First-principles data

## monoclinic HfO$_2$ (space group P2$_1$/c), Sr incorporated on the Hf sublattice next to S incorporated on the O sublattice
PBE0 results
remark: S_O–Sr_Hf(+4) may not be converged; the host may rearrange around Sr_Hf(0)
E$_b$ (S$_{O}^{+4}$ + Sr$_{Hf}^{0}$ ⇌ (S$_{O}$-Sr$_{Hf}$)$^{+4}$, isolated defects minus complex): 3.74 eV

## HfZrO$_4$ (space group Pc), O self-interstitial next to Si incorporated on the Hf sublattice, ordered alloy
HSE06 results
remark: some electrons of Si_Hf–O_i(-4) may be the host's own; Si_Hf–O_i(-4) may not be converged; some electrons of Si_Hf(-2) may be the host's own
E$_b$ (n-type limit, E$_F$ = E$_c$, isolated defects minus complex): 0.30 eV